Nb2MoO8 (P1), Tm on Nb's site, site 1a at 0.37 0.13 0.26
functional: r2SCAN with HSE06 band edges
remark: 4f levels left out
(2+/1+) CTL below the CBM: 2.57 eV

KUGeO5 (C2/c)
functional: DFT-HSE06
largest sphere-integrated U moment magnitude: 0.87 μ_B